{"formula": "Ge5Si11", "sg": "P1", "xc": "r2SCAN", "remark": "signs depend on the cell's orientation", "nonlinear optical coefficient d33 [pm/V]": -0.92, "nonlinear optical coefficient d13 [pm/V]": -0.90, "nonlinear optical coefficient d22 [pm/V]": 0.65, "nonlinear optical coefficient d16 [pm/V]": -0.63, "nonlinear optical coefficient d23 [pm/V]": -0.37, "nonlinear optical coefficient d12 [pm/V]": -0.35}
{"formula": "monoclinic ordered SnTe0.25S0.75", "sg": "Pm, monoclinic", "xc": "r2SCAN", "remark": "signs depend on the cell's orientation", "nonlinear optical coefficient d12 [pm/V]": 146, "nonlinear optical coefficient d33 [pm/V]": 114, "nonlinear optical coefficient d11 [pm/V]": 82.4, "nonlinear optical coefficient d32 [pm/V]": -60.6, "nonlinear optical coefficient d31 [pm/V]": -48.4, "nonlinear optical coefficient d13 [pm/V]": -8.63}
{"formula": "rhombohedral CaIn2As2O7", "sg": "R32, rhombohedral", "xc": "r2SCAN", "remark": "signs depend on the cell's orientation", "nonlinear optical coefficient d11 [pm/V]": 2.89}
{"formula": "monoclinic AgBS2", "sg": "P21, monoclinic", "xc": "r2SCAN", "remark": "signs depend on the cell's orientation", "nonlinear optical coefficient d23 [pm/V]": 47.4, "nonlinear optical coefficient d22 [pm/V]": -11.1, "nonlinear optical coefficient d16 [pm/V]": 6.83, "nonlinear optical coefficient d14 [pm/V]": 0.68}
{"formula": "tetragonal ordered Mg0.25Zn0.75Se", "sg": "I-42m, tetragonal", "xc": "r2SCAN", "remark": "signs depend on the cell's orientation", "nonlinear optical coefficient d14 [pm/V]": -15.8}
{"formula": "tetragonal ordered Hf0.5Ti0.5O2", "sg": "I-4m2, tetragonal", "xc": "r2SCAN", "remark": "signs depend on the cell's orientation", "nonlinear optical coefficient d31 [pm/V]": 9.61}
{"formula": "hexagonal ZnS", "sg": "P63mc, hexagonal", "xc": "r2SCAN", "remark": "signs depend on the cell's orientation", "nonlinear optical coefficient d33 [pm/V]": 11.5, "nonlinear optical coefficient d31 [pm/V]": -5.53}
{"formula": "MgAl2Te4", "sg": "I-4", "xc": "r2SCAN", "remark": "signs depend on the cell's orientation", "nonlinear optical coefficient d14 [pm/V]": 27.2, "nonlinear optical coefficient d31 [pm/V]": -6.88}
{"formula": "Sr4OCl6", "sg": "P63mc", "xc": "r2SCAN", "remark": "signs depend on the cell's orientation", "nonlinear optical coefficient d33 [pm/V]": 0.18, "nonlinear optical coefficient d31 [pm/V]": -0.05}
{"formula": "hexagonal Ba4OCl6", "sg": "P63mc, hexagonal", "xc": "r2SCAN", "remark": "signs depend on the cell's orientation", "nonlinear optical coefficient d33 [pm/V]": 0.54, "nonlinear optical coefficient d31 [pm/V]": -0.10}
{"formula": "Ti3TeO8", "sg": "P1", "xc": "r2SCAN", "remark": "signs depend on the cell's orientation", "nonlinear optical coefficient d22 [pm/V]": -5.29, "nonlinear optical coefficient d32 [pm/V]": 3.13, "nonlinear optical coefficient d13 [pm/V]": 2.88, "nonlinear optical coefficient d23 [pm/V]": 2.51, "nonlinear optical coefficient d31 [pm/V]": -2.34, "nonlinear optical coefficient d14 [pm/V]": 0.95}
{"formula": "triclinic BiAs2S4", "sg": "P1, triclinic", "xc": "r2SCAN", "remark": "signs depend on the cell's orientation", "nonlinear optical coefficient d33 [pm/V]": 104, "nonlinear optical coefficient d23 [pm/V]": -39.0, "nonlinear optical coefficient d32 [pm/V]": 28.7, "nonlinear optical coefficient d22 [pm/V]": 26.2, "nonlinear optical coefficient d12 [pm/V]": -18.6, "nonlinear optical coefficient d31 [pm/V]": 18.5}
{"formula": "CaAg2SnS4", "sg": "I-42m", "xc": "r2SCAN", "remark": "signs depend on the cell's orientation", "nonlinear optical coefficient d14 [pm/V]": -15.0}
{"formula": "orthorhombic ordered Mg0.5Hg0.5Se", "sg": "Pmn21, orthorhombic", "xc": "r2SCAN", "remark": "signs depend on the cell's orientation", "nonlinear optical coefficient d31 [pm/V]": -54.5, "nonlinear optical coefficient d32 [pm/V]": 41.5, "nonlinear optical coefficient d33 [pm/V]": 4.31}
{"formula": "InGaSiF6", "sg": "P3m1", "xc": "r2SCAN", "remark": "signs depend on the cell's orientation", "nonlinear optical coefficient d33 [pm/V]": 2.17, "nonlinear optical coefficient d22 [pm/V]": -0.23, "nonlinear optical coefficient d31 [pm/V]": 0.21}
{"formula": "As2Se5", "sg": "Fdd2", "xc": "r2SCAN", "remark": "signs depend on the cell's orientation", "nonlinear optical coefficient d32 [pm/V]": 29.8, "nonlinear optical coefficient d31 [pm/V]": -26.3, "nonlinear optical coefficient d33 [pm/V]": -13.1}
{"formula": "orthorhombic SrTaO2N", "sg": "Ima2, orthorhombic", "xc": "r2SCAN", "remark": "signs depend on the cell's orientation", "nonlinear optical coefficient d33 [pm/V]": -9.40, "nonlinear optical coefficient d31 [pm/V]": 4.89, "nonlinear optical coefficient d32 [pm/V]": -3.65}
{"formula": "rhombohedral CaBi2SnO6", "sg": "R3, rhombohedral", "xc": "r2SCAN", "remark": "signs depend on the cell's orientation", "nonlinear optical coefficient d31 [pm/V]": 6.98, "nonlinear optical coefficient d33 [pm/V]": 4.40, "nonlinear optical coefficient d22 [pm/V]": 3.20, "nonlinear optical coefficient d11 [pm/V]": 1.65}
{"formula": "FeZrTe", "sg": "F-43m", "xc": "r2SCAN", "remark": "signs depend on the cell's orientation", "nonlinear optical coefficient d14 [pm/V]": -45.6}
{"formula": "tetragonal Al2CTe", "sg": "I-42d, tetragonal", "xc": "r2SCAN", "remark": "signs depend on the cell's orientation", "nonlinear optical coefficient d14 [pm/V]": -22.1}
{"formula": "orthorhombic SrWO4", "sg": "Cmc21, orthorhombic", "xc": "r2SCAN", "remark": "signs depend on the cell's orientation", "nonlinear optical coefficient d33 [pm/V]": 9.55, "nonlinear optical coefficient d31 [pm/V]": 5.07, "nonlinear optical coefficient d32 [pm/V]": 2.52}
{"formula": "tetragonal SrCaTiO4", "sg": "I4mm, tetragonal", "xc": "r2SCAN", "remark": "signs depend on the cell's orientation", "nonlinear optical coefficient d31 [pm/V]": -1.17, "nonlinear optical coefficient d33 [pm/V]": -0.52}